According to DFT-r2SCAN, LiNbO3-type ZnSnO3 [R3c] has a spontaneous polarization of 55.1 μC cm⁻², a ferroelectric switching barrier (upper bound) of 18.3 meV per atom, an upper bound to the double-well depth of the polar distortion of 18.3 meV per atom, an intrinsic coercive field Ec (upper bound) of 7.4 MV/cm and an energy of the nonpolar reference structure relative to the polar phase of 18.3 meV per atom.

According to r²SCAN+U, at 0 K, by one route, R-phase bismuth ferrite has a spontaneous polarization of 103.8 μC cm⁻². When it is measured, the spontaneous polarisation is 100 μC/cm².